Computed values

Within r2SCAN+rVV10, for the best-conducting or the mean polarisation, Sc2RhIn [P4/mmm] (remark: above a zero of ε1 at 0.96 eV that is too damped to count) is found to have a lowest plasmon excitation energy (polarization-averaged or polarized along the best-conducting direction) of 12.54 eV.

Within PBEsol, for the best-conducting or the mean polarisation, Co2ZnSi [P4/mmm] (wavelength: 555, thickness: 200) (remark: above a zero of ε1 at 3.12 eV that is too damped to count) is found to have a lowest plasmon excitation energy (polarization-averaged or polarized along the best-conducting direction) of 20.94 eV.

Mo3Si4 [I4/mmm] was studied in r2SCAN, for the best-conducting or the mean polarisation (remark: above a zero of ε1 at 0.67 eV that is too damped to count), where its lowest plasmon excitation energy (polarization-averaged or polarized along the best-conducting direction) equals 22.07 eV.

Within r2SCAN, for the best-conducting or the mean polarisation, hexagonal Sc$_{4}$AlO$_{3}$ [P6$_{3}$/mmc] (remark: above a zero of ε1 at 0.38 eV that is too damped to count) is found to have a lowest plasmon excitation energy (polarization-averaged or polarized along the best-conducting direction) of 14.17 eV.

Within r2SCAN, for the best-conducting or the mean polarisation, CsCl-type FeCo (remark: above a zero of ε1 at 2.12 eV that is too damped to count) is found to have a lowest plasmon excitation energy (polarization-averaged or polarized along the best-conducting direction) of 8.84 eV.

cubic Ru$_{3}$Ge$_{7}$ [Im-3m] (wavelength: 555, thickness: 200) was studied in PBEsol, for the best-conducting or the mean polarisation (remark: above a zero of ε1 at 1.58 eV that is too damped to count), where its lowest plasmon excitation energy (polarization-averaged or polarized along the best-conducting direction) equals 19.15 eV.

omega-IrCu$_{2}$Al$_{7}$ was studied in r2SCAN, for the best-conducting or the mean polarisation (remark: above a zero of ε1 at 0.99 eV that is too damped to count), where its lowest plasmon excitation energy (polarization-averaged or polarized along the best-conducting direction) equals 17.51 eV.

trigonal MgZr$_{5}$N$_{6}$ [P-3m1] was studied in r2SCAN+rVV10, for the best-conducting or the mean polarisation, where its lowest plasmon excitation energy (polarization-averaged or polarized along the best-conducting direction) equals 2.59 eV.

Within r2SCAN, for the best-conducting or the mean polarisation, tetragonal Na$_{7}$Ca$_{2}$Pd [P4/mmm] is found to have a lowest plasmon excitation energy (polarization-averaged or polarized along the best-conducting direction) of 4.81 eV.

hexagonal Zr$_{5}$Si$_{3}$C [P6$_{3}$/mcm] was studied in r2SCAN, for the best-conducting or the mean polarisation (remark: above a zero of ε1 at 1.00 eV that is too damped to count), where its lowest plasmon excitation energy (polarization-averaged or polarized along the best-conducting direction) equals 17.62 eV.